r2SCAN meta-GGA run on L12 NiPt3 (211) (No. 221) finished: electron work function = 5.2 eV
r2SCAN meta-GGA run on orthorhombic MnRhAs (No. 62) finished: magnetization = 0.97 T, degree of spin polarisation at the Fermi energy = -12 %